- KAlS2 (#15): GGA-PBEsol unit cell volume (16 atoms) 419.3 Å³, volume per atom 26.21 Å³
- Ni4AuGa3 (#123): SevenNet-l3i5 (machine-learned potential) unit cell volume 103.7 Å³, number of atoms in the cell 8, volume per atom 12.96 Å³
- SnSiC2 (#160): GGA-PBE cell volume (hexagonal axes) 160.3 Å³, number of formula units Z 3
- CsFe2Sb2 (#139): r²SCAN (remark: doubtful) unit cell volume 255.4 Å³, number of atoms in the cell 10
- USnS (#129): HSEsol unit cell volume (Z = 2) 133.9 Å³
- Zn2Pb2Bi3As (C2): GGA-PBEsol volume of the unit cell 524.7 Å³, number of formula units Z 2, volume per atom 32.79 Å³
- RbK2Mg2Cl7 (#139): r²SCAN+rVV10 unit cell volume 618.0 Å³, number of atoms in the cell 24
- Hf2Ni2GaBi (I-42d): PET-OMat-S (machine-learned potential) cell volume V 446.7 Å³, number of formula units Z 4
- Na3La2TmTe6 (#12): r²SCAN+rVV10 unit cell volume 788.4 Å³, number of atoms in the cell 24, volume per atom 32.85 Å³
- TiZrCoSi2 (#22): HSE unit cell volume 310.8 Å³, number of formula units Z 4
- CsRbWO4 (#82): CHGNet 0.3.0+D3(BJ) (machine-learned potential) volume of the unit cell 423.6 Å³, number of formula units Z 2, volume per atom 30.25 Å³
- AgCuZnSnTe4 (I-4): r²SCAN conventional cell volume 485.9 Å³, number of formula units Z 2
- Ge2BiSbTe5 (#8): GGA-PBEsol conventional cell volume (18 atoms) 548.2 Å³
- LuAl2N3 (Imm2): r²SCAN+rVV10 unit-cell volume 146.0 Å³, number of formula units Z 2
- MoBeB2 (#166): GGA-PBE volume of the unit cell (hexagonal axes) 101.5 Å³, number of atoms in the cell 12
- Fe2ICl6 (#15): r²SCAN+U+rVV10 conventional cell volume 1111 Å³, number of formula units Z 4
- V3NbN4 (#139): GGA-PBEsol cell volume 144.7 Å³, number of atoms in the cell 16
- MgPbGeSnSe4 (#74): GGA-PBEsol volume of the conventional unit cell (Z = 4) 781.5 Å³, volume per atom 24.42 Å³
- FeCoPtNi (#160): PET-OMat-S (machine-learned potential) unit cell volume (hexagonal axes) 151.2 Å³, number of formula units Z 3
- Sc3Zn8 (#71): r²SCAN unit-cell volume 364.3 Å³, number of formula units Z 2
- TaNb2O3 (#123): r²SCAN cell volume V (Z = 1) 74.88 Å³
- LaYAgCu (P4mm): r²SCAN conventional cell volume (4 atoms) 96.03 Å³
- K2Ga2Al3F13 (C2/m): r²SCAN+rVV10 cell volume 570.0 Å³, number of formula units Z 2, volume per atom 14.25 Å³
- MgB2GeO6 (#148): BLYP unit cell volume (hexagonal axes) 276.1 Å³, number of formula units Z 3
- YZrSe3 (#11): GGA-PBEsol unit cell volume (10 atoms) 232.6 Å³
- Re3Rh5 (#25): LDA volume of the conventional unit cell 109.3 Å³, number of atoms in the cell 8
- elemental silicon (#63): optB88-vdW volume of the unit cell 62.74 Å³, number of atoms in the cell 4
- Tl2CdSiTe4 (#121): HSE unit cell volume 523.5 Å³, number of formula units Z 2, volume per atom 32.72 Å³
- TiIrSi2 (#26): GGA-PBE unit cell volume (8 atoms) 114.7 Å³
- Y2GeSiO7 (Cm): MACE-MPA-0 (machine-learned potential) unit cell volume 307.5 Å³, number of atoms in the cell 22
- Zr3NiPt2ZnAl2 (#38): r²SCAN unit-cell volume 305.8 Å³, number of formula units Z 2, volume per atom 16.99 Å³
- Pb3Se2Te (C2/m): GGA-PBE cell volume V 759.2 Å³, number of atoms in the cell 24